Calculated properties

r2SCAN meta-GGA run on Ba3CuGa2 (space group C2/c, monoclinic) finished: field gradient Vzz (Cu) = -5.34 ×10²¹ V/m², field gradient's asymmetry (Cu) = 0.06, quadrupole coupling size (Cu) = 28.4 MHz, highest NQR line (Cu) = 14.2 MHz, field gradient Vzz (Ga) = -6.85 ×10²¹ V/m², field gradient's asymmetry (Ga) = 0.48
r2SCAN+U run on Cu9O2(PO4)4(OH)2 (space group P-1, triclinic) finished: field gradient Vzz (H) = 2.97 ×10²¹ V/m², field gradient's asymmetry (H) = 0.05, quadrupole coupling size (H) = 0.206 MHz, highest NQR line (H) = 0.157 MHz
r2SCAN meta-GGA run on Ca6PN2Br3 (space group C2/m, monoclinic) finished: field gradient Vzz (P) = 1.21 ×10²¹ V/m², field gradient's asymmetry (P) = 0.03, field gradient Vzz (N) = 1.02 ×10²¹ V/m², field gradient's asymmetry (N) = 0.03, quadrupole coupling size (N) = 0.505 MHz, highest NQR line (N) = 0.382 MHz
r2SCAN meta-GGA run on Na2Ti6O13 (space group C2/m, monoclinic) finished: field gradient Vzz (Na) = 1.16 ×10²¹ V/m², field gradient's asymmetry (Na) = 0.70, quadrupole coupling size (Na) = 2.91 MHz, highest NQR line (Na) = 1.57 MHz
r2SCAN meta-GGA run on Ti2Pd2Au3 (space group C2/m) finished: field gradient Vzz (Ti) = 0.45 ×10²¹ V/m², field gradient's asymmetry (Ti) = 0.92, quadrupole coupling size (Ti) = 2.71 MHz, highest NQR line (Ti) = 0.529 MHz, field gradient Vzz (Pd) = -1.97 ×10²¹ V/m², field gradient's asymmetry (Pd) = 0.36
r2SCAN+rVV10 run on TlLaZnTe3 (space group Cmcm) finished: field gradient Vzz (Tl) = -5.52 ×10²¹ V/m², field gradient's asymmetry (Tl) = 0.13, field gradient Vzz (La) = 2.93 ×10²¹ V/m², field gradient's asymmetry (La) = 0.27, quadrupole coupling size (La) = 14.6 MHz, highest NQR line (La) = 3.11 MHz
r2SCAN meta-GGA run on Ca3Ni4Al2 (space group C2/m, monoclinic) finished: field gradient Vzz (Al) = 3.67 ×10²¹ V/m², field gradient's asymmetry (Al) = 0.29, quadrupole coupling size (Al) = 13.0 MHz, highest NQR line (Al) = 3.84 MHz
r2SCAN+rVV10 run on CsNaZrSe3 (space group Cmcm, orthorhombic) finished: field gradient Vzz (Cs) = 8.03 ×10²¹ V/m², field gradient's asymmetry (Cs) = 0.24, quadrupole coupling size (Cs) = 0.666 MHz, highest NQR line (Cs) = 0.142 MHz, field gradient Vzz (Na) = 0.24 ×10²¹ V/m², field gradient's asymmetry (Na) = 0.47
r2SCAN meta-GGA run on Sc3Ag3Ge2Si (space group P-62m, hexagonal) finished: field gradient Vzz (Sc) = 0.85 ×10²¹ V/m², field gradient's asymmetry (Sc) = 0.75, quadrupole coupling size (Sc) = 4.52 MHz, highest NQR line (Sc) = 0.909 MHz, field gradient Vzz (Ag) = -0.67 ×10²¹ V/m², field gradient's asymmetry (Ag) = 0.80
r2SCAN meta-GGA run on Y8RhCu2 (space group C2/m) finished: field gradient Vzz (Rh) = 5.14 ×10²¹ V/m², field gradient's asymmetry (Rh) = 0.70, field gradient Vzz (Cu) = -4.12 ×10²¹ V/m², field gradient's asymmetry (Cu) = 0.68, quadrupole coupling size (Cu) = 21.9 MHz, highest NQR line (Cu) = 11.8 MHz
r2SCAN meta-GGA run on LaMgIn2Al (space group I-4m2) finished: field gradient Vzz (Al) = -0.52 ×10²¹ V/m², field gradient's asymmetry (Al) = 0.00, quadrupole coupling size (Al) = 1.83 MHz, highest NQR line (Al) = 0.548 MHz
r2SCAN+rVV10 run on Rb2Ag2SrI6 (space group C2/m, monoclinic) finished: field gradient Vzz (Rb) = -0.99 ×10²¹ V/m², field gradient's asymmetry (Rb) = 0.10, quadrupole coupling size (Rb) = 3.18 MHz, highest NQR line (Rb) = 1.59 MHz, field gradient Vzz (Ag) = 12.7 ×10²¹ V/m², field gradient's asymmetry (Ag) = 0.32